Simulation summary

With PBE0, we obtain for Ge on Y's site next to interstitial H in cubic Y2O3 (Ia-3) a (0/+2) level relative to the valence band maximum of 3.61 eV and a (−2/0) level relative to the valence band maximum of 4.51 eV.
With DFT (r2SCAN), we obtain for Ir3PtGa4 (P4/mmm) a 11 component of the elastic stiffness tensor in Voigt notation of 399 GPa, a 12 component of the elastic stiffness tensor in Voigt notation of 109 GPa, a 13 component of the elastic stiffness tensor in Voigt notation of 188 GPa, a 33 component of the elastic stiffness tensor in Voigt notation of 282 GPa, a 44 component of the elastic stiffness tensor in Voigt notation of 36.2 GPa and a 66 component of the elastic stiffness tensor in Voigt notation of 62.8 GPa.
Calculations on a (100)-oriented YAsP4 surface (P21/m) (top layer Y, then As, from the bulk band edges) with DFT (r2SCAN) yield a surface ionization potential (IP) of 5.0 eV.
With DFT-PBEsol, we obtain for Na3NbSe2Te2 (Fmm2) a formation energy per atom of -0.8 eV atom⁻¹.